Computed values

At the vdW-DF3-opt1 level, Al2NP in P3m1 (-0.5% biaxial strain in the (0001) plane) shows a calculated band gap of 0.00 eV.

According to r²SCAN with HSE06 band edges, a substitutional fluorine impurity at the oxygen site in Ba5Ta4O15 in P-3m1 (site 6i at 0.16 0.84 0.39, in the growth that favours it most) (remark: further charges may be stable) has a formation energy with Fermi level at valence band top (charge +1) of -3.54 eV and a formation energy with Fermi level at valence band top (charge 0) of 0.60 eV.

At the r²SCAN+rVV10 level, P-3m1 CaMg2As2(0001) on R-3c LaAlO3(01-12) shows a shortest distance across of 1.91 Å.

According to PBEsol+D3, ErSBr in Pmmn has a net magnetic moment of 1.00 μB per atom.